We ran r²SCAN + spin-orbit coupling on electrons in SrNb6O16 [Amm2] and found that its Seebeck coefficient S at T = 300 K and doping concentration 1e+18 cm⁻³ is -542 uV/K, its Seebeck coefficient S at T = 300 K and doping concentration 1e+19 cm⁻³ is -349 uV/K, its Seebeck coefficient S at T = 300 K and doping concentration 1e+20 cm⁻³ is -184 uV/K and its Seebeck coefficient S at T = 300 K and doping concentration 1e+21 cm⁻³ is -42 uV/K.

We ran HSE06 + spin-orbit coupling on hole carriers in gallium(II) telluride [No. 160] and found that its Seebeck coefficient S at T = 300 K and doping concentration 1e+18 cm⁻³ is 348 uV/K, its Seebeck coefficient S at T = 300 K and doping concentration 1e+19 cm⁻³ is 167 uV/K and its Seebeck coefficient S at T = 300 K and doping concentration 1e+20 cm⁻³ is 53 uV/K.

When electrons as charge carriers in zinkosite (anhydrous zinc sulfate) is calculated with r²SCAN + spin-orbit coupling, the Seebeck coefficient S at T = 300 K and doping concentration 1e+18 cm⁻³ is -397 uV/K, the Seebeck coefficient S at T = 300 K and doping concentration 1e+19 cm⁻³ is -207 uV/K and the Seebeck coefficient S at T = 300 K and doping concentration 1e+20 cm⁻³ is -65 uV/K.

We ran HSE06 + spin-orbit coupling on hole carriers in Ca3GaAs3 [No. 62] and found that its Seebeck coefficient S at T = 300 K and doping concentration 1e+18 cm⁻³ is 367 uV/K, its Seebeck coefficient S at T = 300 K and doping concentration 1e+19 cm⁻³ is 188 uV/K, its Seebeck coefficient S at T = 300 K and doping concentration 1e+20 cm⁻³ is 86 uV/K and its Seebeck coefficient S at T = 300 K and doping concentration 1e+21 cm⁻³ is 12 uV/K.

When holes in TlH2PO3 [Pna21] is calculated with HSE06 + spin-orbit coupling, the Seebeck coefficient S at T = 300 K and doping concentration 1e+18 cm⁻³ is 655 uV/K, the Seebeck coefficient S at T = 300 K and doping concentration 1e+19 cm⁻³ is 457 uV/K, the Seebeck coefficient S at T = 300 K and doping concentration 1e+20 cm⁻³ is 259 uV/K and the Seebeck coefficient S at T = 300 K and doping concentration 1e+21 cm⁻³ is 80 uV/K.

We ran r²SCAN + spin-orbit coupling on holes in SrAg2S2 [P-3m1] and found that its Seebeck coefficient S at T = 300 K and doping concentration 1e+18 cm⁻³ is 602 uV/K, its Seebeck coefficient S at T = 300 K and doping concentration 1e+19 cm⁻³ is 406 uV/K, its Seebeck coefficient S at T = 300 K and doping concentration 1e+20 cm⁻³ is 226 uV/K and its Seebeck coefficient S at T = 300 K and doping concentration 1e+21 cm⁻³ is 92 uV/K.

When hole carriers in CdC5ONH5Cl2 [No. 15] is calculated with HSE06 + spin-orbit coupling, the Seebeck coefficient S at T = 300 K and doping concentration 1e+18 cm⁻³ is 693 uV/K, the Seebeck coefficient S at T = 300 K and doping concentration 1e+19 cm⁻³ is 495 uV/K, the Seebeck coefficient S at T = 300 K and doping concentration 1e+20 cm⁻³ is 299 uV/K and the Seebeck coefficient S at T = 300 K and doping concentration 1e+21 cm⁻³ is 113 uV/K.

We ran r²SCAN + spin-orbit coupling on hole carriers in Zr3SnO8 [No. 121] and found that its Seebeck coefficient S at T = 300 K and doping concentration 1e+18 cm⁻³ is 727 uV/K, its Seebeck coefficient S at T = 300 K and doping concentration 1e+19 cm⁻³ is 530 uV/K, its Seebeck coefficient S at T = 300 K and doping concentration 1e+20 cm⁻³ is 340 uV/K and its Seebeck coefficient S at T = 300 K and doping concentration 1e+21 cm⁻³ is 186 uV/K.